First-principles data

## NbN0.733S0.267 in #187, statistically disordered mixed crystal
r²SCAN results
formation energy: -1.09 eV per atom

## orthorhombic YSi(010) on a trigonal Ti3O(0001) substrate
r²SCAN+rVV10 results
work of separation: 2.42 J/m²
shortest distance across: 2.77 Å
contact potential: -2.22 eV

## CaTaO2N in Pmc21
BLYP results
formation energy: -2.52 eV per atom

## monoclinic CsYCrCl6 in #5
r²SCAN+U+rVV10 results
band centre from the valence band top (filled shells, Cl 3p): -3.53 eV